Compound, Space group, System, Theory, Remark, Result, measured
NdPbSb2, Pmmn, no spin, r²SCAN+rVV10, -, volume 30.9 Å³/atom, -
CuMnNaS2, No. 156, -, r²SCAN+rVV10, -, mean electron mass 2.29 m_e, -
BaCaMn2O6, P-62c, -, r2SCAN meta-GGA, -, largest atomic moment 2.39 μB; magnetisation 0.00 T; lead of parallel spins over the best other order -97 meV per magnetic atom, -
LiI, Fm-3m, +1.5% biaxial strain in the (001) plane, DFT (PBEsol), -, lowest optical phonon at the zone centre (negative if imaginary) 130.0 cm⁻¹, -
Ge4NbW, No. 123, -, MACE-MPA-0 (machine-learned potential), without LO-TO splitting, top optical phonon 253 cm-1, -
N3S3Sc5, No. 8, -, r2SCAN meta-GGA, -, net moment 0.00 μB/atom, -
Te2W, -, "2D sheet, -0.75% in-plane biaxial strain", revPBE, -, electron affinity 3.39 eV, -
AlRu3, No. 71, -, r2SCAN meta-GGA, -, volume 13.5 Å³/atom, -
KGeAs, P63mc, -, r2SCAN meta-GGA, -, net moment 0.00 μB/atom, -
rutile O2Ti, -, -, DFT (PBEsol), -, mean electronic relative permittivity 7.960; long-wavelength refractive index (mean over directions) 2.821, "electronic permittivity 7 (rutile), refractive index 2.72 (rutile, average)"
CuNi, No. 123, lattice fixed to that of IrCu, DFT (PBE), -, lowest optical phonon at the zone centre (negative if imaginary) 161.3 cm⁻¹, -
AsIrNa2, No. 63, -, r2SCAN meta-GGA, -, density 6.23 g/cm³; energy above competing phases 167 meV/atom; cohesive energy 3.31 eV/atom; states at Fermi level 0.19 per eV per atom, -
Br3CaGa, No. 161, -, r2SCAN meta-GGA, -, "hole mass in the heaviest direction 3.49 mₑ; density-of-states mass of the holes 1.76 mₑ; holes' distance to the next band at their edge 0.73 eV; holes' least distance to the next band, among the states near their edge 0.42 eV", -
AgFeO5Sr2, No. 46, -, r²SCAN+U, -, largest atomic moment 3.59 μB; magnetisation 0.00 T; size of the spin polarisation at Fermi level 0.0 %; lead of parallel spins over the best other order -134 meV per magnetic atom, -
BiNaS2, No. 15, -, r2SCAN meta-GGA, -, "electronic permittivity 9.38; lowest optical vibration at Γ 53 cm⁻¹; highest vibration at Γ, with the longitudinal shift 289 cm⁻¹; mean frequency of the polar vibrations 106 cm⁻¹", -
F5K2Ni, No. 123, -, r²SCAN+U, -, density 3.00 g/cm³; energy above competing phases 1 meV/atom, -